Simulation summary

## Zr2Cu3Ga4 in Cmce
DFT (r2SCAN) results
density of electronic states at εF: 0.32 per eV per atom

## tetragonal TiV2Fe3 in P4/mmm
DFT (r2SCAN) results
density of electronic states at εF: 0.71 per eV per atom

## hexagonal SrPt3Zn2 in P6/mmm
DFT (r2SCAN) results
density of electronic states at εF: 0.33 per eV per atom

## monoclinic Sc6SbP3S2 in C2/m
DFT (r2SCAN) results
density of electronic states at εF: 0.32 per eV per atom

## orthorhombic YGeSi in Cmcm
DFT (r2SCAN) results
density of electronic states at εF: 0.41 per eV per atom

## hexagonal Sc3Zr3MnTe2 in P-62m
DFT (r2SCAN) results
density of electronic states at εF: 0.63 per eV per atom

## orthorhombic Ba2NiRhBi4 in Amm2
r²SCAN+rVV10 results
density of electronic states at εF: 0.40 per eV per atom

## orthorhombic TaVAl in Imma
DFT (r2SCAN) results
density of electronic states at εF: 0.65 per eV per atom

## orthorhombic VFeAs2 in Pmc21
DFT (r2SCAN) results
density of electronic states at εF: 0.40 per eV per atom

## ε-NbN in P63/mmc
DFT (r2SCAN) results
density of electronic states at εF: 0.13 per eV per atom

## rhombohedral Rb2Cd3ScF12 in R-3m
DFT (r2SCAN) results
density of electronic states at εF: 0.13 per eV per atom

## hexagonal Zr6PtSn2 in P-62m
DFT (r2SCAN) results
density of electronic states at εF: 0.78 per eV per atom